Within r²SCAN, MAX-phase V₂GeC is found to have an electronic density of states at the Fermi level N(EF) of 0.62 per eV per atom.
RhCo₂Ni [I4/mmm] was studied in PBEsol+DMFT, where its largest paramagnetic-state d-shell local moment at long times equals 0.972 μB, its largest instantaneous d-shell magnetic moment equals 1.707 μB and its mass enhancement m*/m equals 2.317.
Within HSE06, AgNi₂S₄ [Fd-3m] is found to have a size of the largest magnetic moment inside any nickel atomic sphere of 0.94 μB, a size of the largest magnetic moment inside any sulfur atomic sphere of 0.14 μB and a size of the largest magnetic moment inside any silver atomic sphere of 0.10 μB.
CuPO₃F·2H₂O [P2₁/c] was studied in r2SCAN+rVV10, where its bulk elastic modulus equals 34 GPa.
TiNb₂Si₂ [P4/mbm] was studied in MS-B86bl (remark: doubtful: it includes the strain energy of another functional's geometry), where its E_f equals -0.76 eV per atom.
Li₃LaPu₂S₆ [C2/m] was studied in r²SCAN, where its CBM effective mass equals 29.00 m0.
N incorporated on the O sublattice (N(O)) in divanadium pentoxide [Cmcm] (Wyckoff site 8f, x = 0, y = 0.25, z = 0.57) was studied in HSE06, where its (3+/2+) thermodynamic transition level above the valence band edge equals 2.50 eV and its (3+/2+) thermodynamic transition level below the conduction band edge equals 1.20 eV.
Within r2SCAN+U, Sr₂ScWO₆ [R-3] is found to have an abs(m_spin) on W (SOC) of 0.40 μB.
Within r2SCAN with HSE06 band edges, a Ca self-interstitial (Caᵢ) in cubic inverse perovskite Ca₃GeO (at the chemical potential limit most favorable to the defect) (remark: further charges may be stable) is found to have a formation energy (charge +2, Fermi level at VBM) of 4.62 eV and a formation energy (charge +1, Fermi level at VBM) of 4.68 eV.
Within r²SCAN, Ca₄Hf₄O₁₁ [Pm] (300 K) is found to have a wavenumber below which vibrational modes carry 50% of the heat current of 56 cm-1 and a wavenumber below which vibrational modes carry 90% of the heat current of 235 cm-1.
Within r2SCAN+rVV10, ZnAlAsSe [R3m] (temperature: 300, grain: 20) is found to have a lattice thermal conductivity κL in the c direction at room temperature from the phonon BTE with the r2SCAN functional of 16.57 W/mK.
Within r2SCAN+rVV10, Ti(0001) on a PrHg(110) substrate is found to have an interfacial work of separation of 2.74 J/m², a smallest cross-interface atomic separation of 2.76 Å and an interfacial contact potential of 1.22 eV.